Calculations on V6PS (Pm-3) with r2SCAN yield a bulk modulus of 220 GPa.
With r2SCAN, we obtain for CoAuS2 (R-3m) (300 K) a size of cubic forces relative to harmonic forces in per cent for classical thermal motion of 14, a percentage of the inverse lifetime of heat-carrying phonons due to four-phonon collisions of 17 and a wave-like tunneling share of κ_L in percent of 0.00.
With PET-OMat-S (machine-learned potential), we obtain for MoPt2-type VPt2 (Immm) a lowest zone-center optical phonon frequency (negative if imaginary) of 99.18 1/cm.
With r²SCAN+U, we obtain for BiCoPdO6 (P-31c) an interband imaginary permittivity ε″ at 0.5 eV of 6.5, an interband imaginary permittivity ε″ at 0.75 eV of 8.8, an interband imaginary permittivity ε″ at 1 eV of 11, an interband imaginary permittivity ε″ at 1.25 eV of 13, an interband imaginary permittivity ε″ at 1.5 eV of 12 and an interband imaginary permittivity ε″ at 2 eV of 4.4.
Calculations on CaO2 (Immm) ((100) biaxial strain, ε = -2.25%) with PET-OMat-S (machine-learned potential) yield an average volume per atom of 12.8 Å³ per atom.
With r2SCAN, we obtain for BaLa2Ti3O10 (P21/m) an energy above the ground-state hull of 0.0 meV atom⁻¹, a cohesive energy of 6.84 eV atom⁻¹ and a density ρ of 5.59 g/cc.
Calculations on Si on P's site in CoP2 (P21/c) (site 4e at 0.34 0.63 0.13) with r²SCAN with HSE06 band edges yield a charge-state transition level (0/-) referenced to the VBM of 0.01 eV and a charge-state transition level (0/-) under the CBM of 0.76 eV.
With r²SCAN + spin-orbit coupling, we obtain for HfTi2V (P4/mmm) a magnetocrystalline anisotropy constant of 0.33 MJ/m³ and an E_MCA of 0.15 meV per magnetic atom.
With r2SCAN, we obtain for YGe2 (Cmmm) a formation energy of -0.61 eV atom⁻¹.
Calculations on Sr2PtSnO6 (P21/c) (at 300 K) with r2SCAN yield a phonon frequency at which cumulative κ_lat reaches 50% of the total of 60 1/cm and a phonon frequency at which cumulative κ_lat reaches 90% of the total of 226 1/cm.
With r²SCAN+U and HSE06, we obtain for In3CrO6 (R-3) a maximum polar-mode LO frequency ω_LO of 669 1/cm.
Calculations on Ba6InAu (I4/mmm) with r²SCAN-L yield a calculated bandgap of 0.00 eV.
Calculations on La2N (P-3m1) with r²SCAN+rVV10 yield a reflectivity for light of wavelength 450 nm of 16 %, a reflectivity for light of wavelength 550 nm of 42 %, a reflectivity for light of wavelength 633 nm of 53 % and a reflectivity for light of wavelength 650 nm of 53 %.
With HSE06, we obtain for NaClF6 (R-3) a calculated E_g (direct) of 4.226 eV and an orientationally averaged effective hole mass (harmonic average) of 1.550 m0.
Calculations on a vacant Hf site (Va_Hf) in Ba2Hf3O8 (C2/m) (Wyckoff site 4h, x = 0, y = 0.26, z = 0.5) with r²SCAN with HSE06 band edges (remark: further charges may be stable) yield a N_unpaired (q = -4) of 0.00.
With PBEsol+DMFT at 600 K, we obtain for NaMn6N9 (P-62m) (double counting: following, bands: pbesol, kelvin: 600) a smaller of the magnetic-ion shares of the valence and conduction band edge states in DMFT, taken as 0 when no gap exists or a wide band sets it of 0.00 % and a DMFT lasting moment m averaged over the Mn sites of 0.60 μB.